- hexagonal antiperovskite LiBa3N(10-10), Li-terminated, with Ba beneath: r²SCAN+rVV10 mean tensile surface stress (τ11 + τ22)/2 0.0 N/m
- ordered Mg0.4Zn0.6Se0.2S0.8(1110) [I-4m2], Mg2Zn3SeS4-terminated, with Mg2Zn3SeS4 beneath: DFT (r2SCAN) mean tensile surface stress (τ11 + τ22)/2 0.2 N/m